When Fe2MoO6 [Cm] is calculated with r²SCAN+U, the volume of the conventional unit cell is 493.2 Å³, the number of atoms in the cell is 36 and the volume per atom is 13.70 Å³.

We ran DFT-PBEsol on ScO2 [C2/m] and found that its volume of the unit cell is 124.6 Å³, its number of formula units Z is 4 and its volume per atom is 10.38 Å³.

When B1 Cr1 F6 In1 [P1] is calculated with DFT-PBEsol, the cell volume V (9 atoms) is 147.3 Å³.

We ran SevenNet-l3i5 (machine-learned potential) on AlGaO3 (aluminum gallium oxide) [C2/c] and found that its unit cell volume is 405.2 Å³ and its number of formula units Z is 8.

We ran DFT-PBEsol on Ti3TaC3 (titanium tantalum carbide) [Cmcm] and found that its cell volume V (28 atoms) is 318.4 Å³.

When O6 S1 Sr3 [Cmc21] is calculated with hybrid DFT (HSE06), the volume of the unit cell is 692.4 Å³ and the number of atoms in the cell is 40.

When Ca5SnBr6 (calcium tin bromide) [C2/m] is calculated with r²SCAN+rVV10, the volume of the conventional unit cell is 781.2 Å³ and the number of formula units Z is 2.

When Cd2Ge (cadmium germanide) [Fm-3m] is calculated with DFT (LDA), the volume of the unit cell is 263.9 Å³ and the number of formula units Z is 4.

We ran PBEsol+SOC on orthorhombic metallic uranium and found that its volume of the conventional unit cell is 77.11 Å³ and its number of atoms in the cell is 4.

We ran r²SCAN+U on HfV2O6 (hafnium vanadium oxide) [Pbcn] and found that its cell volume (Z = 4) is 367.2 Å³ and its volume per atom is 10.20 Å³.

We ran vdW-DF2 on Ga2 S1 Te2 [R-3m] and found that its cell volume (hexagonal axes, 15 atoms) is 440.8 Å³ and its volume per atom is 29.39 Å³.

When K3NaIn4Te8 [P422] is calculated with PET-OMAD-S (machine-learned potential), the volume of the conventional unit cell (16 atoms) is 519.2 Å³.

When TiTaCo3Al3 intermetallic [P-4m2] is calculated with DFT-PBEsol, the conventional cell volume is 105.6 Å³ and the number of atoms in the cell is 8.

When LaScSbTe [R3m] is calculated with hybrid DFT (HSE06), the unit cell volume (hexagonal axes) is 354.0 Å³ and the number of formula units Z is 3.

We ran r²SCAN+rVV10 on Sn3Se7 (tin selenide) [P1] and found that its volume of the unit cell (80 atoms) is 2170 Å³.

We ran SCAN on Mg3PbSe4 [Pm-3m] and found that its volume of the conventional unit cell is 185.1 Å³, its number of formula units Z is 1 and its volume per atom is 23.13 Å³.

When B2NAs [P3m1] is calculated with DFT (LDA), the volume of the unit cell (Z = 1) is 37.94 Å³.

We ran MACE-MPA-0 (machine-learned potential) on TiGa4 intermetallic [Im-3m] and found that its volume of the unit cell is 214.3 Å³ and its number of formula units Z is 2.

We ran DFT (r2SCAN) on antiperovskite Sc3InN [Pm-3m] and found that its unit-cell volume (Z = 1) is 88.40 Å³.

We ran PET-OMAD-S (machine-learned potential) on hcp Ca [P63/mmc] and found that its volume of the unit cell is 81.24 Å³ and its number of atoms in the cell is 2.

We ran PBEsol+D3(BJ) on Ba3STe2 [I4/mmm] and found that its volume of the conventional unit cell (Z = 2) is 446.9 Å³.

When B2 Co5 Mg2 Si1 [P4/mbm] is calculated with DFT (r2SCAN), the unit cell volume (Z = 2) is 203.2 Å³ and the volume per atom is 10.16 Å³.

We ran DFT-PBEsol on As4 Cd1 Mg1 Si2 [I-4] and found that its unit cell volume is 376.9 Å³, its number of formula units Z is 2 and its volume per atom is 23.56 Å³.

We ran r²SCAN+D3(BJ) on ReSTe [R3m] and found that its volume of the conventional unit cell (hexagonal axes) is 185.6 Å³ and its number of formula units Z is 3.